Simulation summary

Q: What does r²SCAN give for NbPtAl [Pnma]?
A: The magnetic moment is 0.00 μB per formula unit.

Q: What does revPBE give for berthierite (FeSb2S4) (remark: it relaxed far from the starting structure; in its own antiferromagnetic order)?
A: The magnetic moment is 0.00 μB per formula unit.

Q: What does GGA-PBEsol give for FePd [R-3m]?
A: The magnetic moment is 3.25 μB per formula unit.

Task: estimate the r²SCAN result for tetragonal Ni2CaSrO4 [I4/mmm] (remark: the magnetic order is undecided).
Answer: magnetic moment 1.51 μB per formula unit

Task: estimate the GGA-PBE result for trigonal YLaSiCl [P3m1].
Answer: magnetic moment 0.00 μB per formula unit

Task: estimate the r²SCAN result for tetragonal Ni2PuSi2 [I4/mmm].
Answer: magnetic moment 0.00 μB per formula unit

Q: What does HSE give for cubic PbCaF6 [Fm-3m]?
A: The magnetic moment is 0.00 μB per formula unit.

Task: estimate the r²SCAN result for monoclinic Ni3RbO6 [C2/m] (remark: the magnetic order is undecided).
Answer: magnetic moment 0.00 μB per formula unit

Q: What does RPBE give for rhombohedral FeNaO2 [R-3m] (remark: other calculations of this phase find no net moment)?
A: The magnetic moment is 1.0 μB per formula unit.

Task: estimate the r²SCAN result for monoclinic MnCo2N3 [Cc].
Answer: magnetic moment 0.00 μB per formula unit

Q: What does r2SCAN+rVV10 give for tetragonal PtK2 [I4/mcm] (remark: the magnetic order is undecided)?
A: The magnetic moment is 0.25 μB per formula unit.

Q: What does r²SCAN give for Pd2CuSi4 [R-3m]?
A: The magnetic moment is 0.00 μB per formula unit.

Q: What does MS2 give for Sr7Mg5Si8O28 [Cm]?
A: The magnetic moment is 0.00 μB per formula unit.

Task: estimate the MS1 result for Ti2CuAl3 [P63/mmc].
Answer: magnetic moment 1.61 μB per formula unit

Task: estimate the r²SCAN result for Li2ScZrN3 [R3m].
Answer: magnetic moment 0.00 μB per formula unit

Task: estimate the r2SCAN+rVV10 result for CsSb4O6I [P6/mmm].
Answer: magnetic moment 0.00 μB per formula unit

Task: estimate the r2SCAN+rVV10 result for monoclinic AgNi3As3 [P2_1/m].
Answer: magnetic moment 0.00 μB per formula unit

Task: estimate the HSEsol result for Ag16Cd7PtSi8Se24S8 [Cm].
Answer: magnetic moment 0.00 μB per formula unit

Task: estimate the r2SCAN+U result for Ni3SiO5 [P21/m].
Answer: magnetic moment 0.00 μB per formula unit

Task: estimate the HSE result for Fe4CoGa [Cm] (remark: another spin order may be lower).
Answer: magnetic moment 13.37 μB per formula unit

Q: What does r²SCAN give for rhombohedral Al3MoSc2 [R-3m] (remark: the magnetic order is undecided)?
A: The magnetic moment is 0.00 μB per formula unit.

Task: estimate the HSE06+D3 result for cinnabar CdTe [P3221].
Answer: magnetic moment 0.00 μB per formula unit

Q: What does r2SCAN+U give for GdFe15InSi15O48 [P1]?
A: The magnetic moment is 27.00 μB per formula unit.

Q: What does r²SCAN give for cubic AlCo4Fe3 [Im-3m]?
A: The magnetic moment is 14.87 μB per formula unit.

Q: What does r²SCAN give for cubic Mg4YLi3 [Im-3m]?
A: The magnetic moment is 2.29 μB per formula unit.

Q: What does r²SCAN give for CoPd12B6 [R-3] (remark: the magnetic order is undecided)?
A: The magnetic moment is 0.00 μB per formula unit.

Task: estimate the GGA-PBEsol result for YPtPb [P-62m].
Answer: magnetic moment 0.00 μB per formula unit

Q: What does GGA-PBE give for tetragonal RuCr2NbN2 [P4mm] (remark: another spin order may be lower)?
A: The magnetic moment is 0.5 μB per formula unit.

Task: estimate the optB86b-vdW result for rhombohedral Ni4CaO8 [R-3m] (remark: other calculations of this phase find no net moment).
Answer: magnetic moment 1.86 μB per formula unit

Q: What does GGA-PBEsol give for Heusler GaCo2Fe?
A: The magnetic moment is 4.98 μB per formula unit.

Q: What does DFT-LDA give for SbVSe4 [P-6m2] (remark: another spin order may be lower)?
A: The magnetic moment is 0.86 μB per formula unit.

Q: What does r²SCAN give for orthorhombic Bi4SnCa4 [P2_12_12_1]?
A: The magnetic moment is 0.00 μB per formula unit.